crystal & symmetry & functional & result \\
\hline
Ba$_2$TiTaO$_6$ & Immm, #71 & r2SCAN+U & mean Bader atomic volume of barium 21.1 Å^3; mean Bader atomic volume of titanium 8.1 Å^3; mean Bader atomic volume of tantalum 8.9 Å^3; mean Bader atomic volume of oxygen 12.7 Å^3 \\
MgNiCo$_5$O$_{12}$ & P1, #1 & r2SCAN+U+rVV10 & mean Bader atomic volume of magnesium 4.8 Å^3; mean Bader atomic volume of nickel 6.7 Å^3; mean Bader atomic volume of cobalt 6.8 Å^3; mean Bader atomic volume of oxygen 11.6 Å^3 \\
C$_7$H$_8$O$_5$ & C2/c, #15 & r2SCAN+rVV10 & mean Bader atomic volume of carbon 7.1 Å^3; mean Bader atomic volume of hydrogen 5.6 Å^3; mean Bader atomic volume of oxygen 15.5 Å^3 \\
Sc3Ni7Zn2 & R-3m & DFT-r2SCAN & mean Bader atomic volume of scandium 11.0 Å^3; mean Bader atomic volume of nickel 14.5 Å^3; mean Bader atomic volume of zinc 13.2 Å^3 \\
AcP$_3$N$_6$ & Ibam, #72 & DFT-r2SCAN & mean Bader atomic volume of actinium 22.4 Å^3; mean Bader atomic volume of phosphorus 5.3 Å^3; mean Bader atomic volume of nitrogen 17.7 Å^3 \\
C$_4$H$_6$Cl$_4$N$_2$Te & P-1, #2 & r2SCAN+rVV10 & mean Bader atomic volume of carbon 9.7 Å^3; mean Bader atomic volume of hydrogen 6.1 Å^3; mean Bader atomic volume of nitrogen 20.9 Å^3; mean Bader atomic volume of tellurium 18.0 Å^3; mean Bader atomic volume of chlorine 31.9 Å^3 \\
lithium tetrahydridoberyllate & I-42m, #121 & DFT-r2SCAN & mean Bader atomic volume of lithium 3.7 Å^3; mean Bader atomic volume of beryllium 2.1 Å^3; mean Bader atomic volume of hydrogen 14.0 Å^3 \\
YPd$_4$Ge$_2$ & P4$_2$/mnm, #136 & DFT-r2SCAN & mean Bader atomic volume of yttrium 15.5 Å^3; mean Bader atomic volume of palladium 18.0 Å^3; mean Bader atomic volume of germanium 15.9 Å^3 \\
kappa-phase Hf$_9$Re$_4$B & - & DFT-r2SCAN & mean Bader atomic volume of hafnium 17.0 Å^3; mean Bader atomic volume of rhenium 22.6 Å^3; mean Bader atomic volume of boron 18.8 Å^3 \\
Nb$_5$Ru$_6$Ga & C2/m, #12 & DFT-r2SCAN & mean Bader atomic volume of niobium 13.0 Å^3; mean Bader atomic volume of ruthenium 17.9 Å^3; mean Bader atomic volume of gallium 12.1 Å^3 \\
CuGaP2Cl4 & Ccce & r2SCAN+rVV10 & mean Bader atomic volume of copper 14.3 Å^3; mean Bader atomic volume of gallium 10.7 Å^3; mean Bader atomic volume of phosphorus 23.4 Å^3; mean Bader atomic volume of chlorine 30.6 Å^3 \\
La$_2$CoGaO$_6$ & R-3, #148 & r2SCAN+U & mean Bader atomic volume of lanthanum 16.9 Å^3; mean Bader atomic volume of cobalt 7.0 Å^3; mean Bader atomic volume of gallium 6.5 Å^3; mean Bader atomic volume of oxygen 11.0 Å^3 \\
Ca$_3$Ag$_4$Sn$_4$ & Immm, #71 & DFT-r2SCAN & mean Bader atomic volume of calcium 14.8 Å^3; mean Bader atomic volume of silver 24.6 Å^3; mean Bader atomic volume of tin 30.7 Å^3 \\
Mg$_2$Ag$_9$Sn & P4/mmm, #123 & DFT-r2SCAN & mean Bader atomic volume of magnesium 6.2 Å^3; mean Bader atomic volume of silver 20.2 Å^3; mean Bader atomic volume of tin 20.6 Å^3 \\
RuPdAs$_6$ & C2/m, #12 & DFT-r2SCAN & mean Bader atomic volume of ruthenium 16.9 Å^3; mean Bader atomic volume of palladium 17.6 Å^3; mean Bader atomic volume of arsenic 20.1 Å^3 \\
CaScSi$_2$ & Amm2, #38 & DFT-r2SCAN & mean Bader atomic volume of calcium 13.5 Å^3; mean Bader atomic volume of scandium 13.4 Å^3; mean Bader atomic volume of silicon 27.9 Å^3 \\